r²SCAN+rVV10 predicts that RbTlSe [No. 160] has a cell volume V (hexagonal axes, Z = 3) of 325.5 Å³.
PBEsol gives B8 MgTe a conventional cell volume of 103.1 Å³ and a number of atoms in the cell of 4.
LDA+SOC gives Fr2CsH3 [No. 139] a volume of the conventional unit cell of 350.5 Å³ and a number of atoms in the cell of 12.
PBE predicts that Ga4Al2P3As3 [Cm] has a unit cell volume of 533.2 Å³ and a number of formula units Z of 2.
vdW-DF-cx gives In3GaAs4 [P-43m] a unit-cell volume (8 atoms) of 221.4 Å³.
LDA predicts that half-Heusler TiPtGe has a cell volume of 202.4 Å³, a number of formula units Z of 4 and a volume per atom of 16.87 Å³.
SevenNet-0 (machine-learned potential) predicts that NbCoSi [No. 189] (remark: doubtful: it relaxed to a cell whose proportions differ from the given one's by over 8%) has a unit cell volume of 122.3 Å³, a number of atoms in the cell of 9 and a volume per atom of 13.59 Å³.
PBEsol predicts that Sc2PtSn [No. 123] has a unit cell volume of 79.04 Å³ and a number of atoms in the cell of 4.
PET-OMAD-S+D3(BJ) (machine-learned potential) gives La3InTe6 [No. 160] a cell volume (hexagonal axes) of 990.8 Å³ and a number of atoms in the cell of 30.
PBEsol predicts that TaPd7 [No. 12] has a unit cell volume (16 atoms) of 236.0 Å³ and a volume per atom of 14.75 Å³.
r2SCAN predicts that Sc5ZrN4 [No. 12] has a unit-cell volume of 282.6 Å³, a number of atoms in the cell of 20 and a volume per atom of 14.13 Å³.
BKS (force field) gives rutile-type SiO2 a cell volume V of 45.75 Å³, a number of formula units Z of 2 and a volume per atom of 7.625 Å³.